Calculated properties

## amorphous Si$_{67}$N$_{33}$ (2.327 g/cc)
r2SCAN+rVV10 results
remark: a learned potential made the glass
Young's modulus E: 141.801 GPa
average number of nearest neighbors per atom: 3.580
mean bond length: 2.050 Å
formation energy: -0.395 eV atom⁻¹
p: -5.957 GPa

## amorphous C$_{89}$Si$_{11}$ (3.146 g/cc)
r2SCAN+rVV10 results
remark: a learned potential made the glass
Young's modulus E: 555.802 GPa
average number of nearest neighbors per atom: 3.833
mean bond length: 1.628 Å
formation energy: 0.615 eV atom⁻¹
p: 5.746 GPa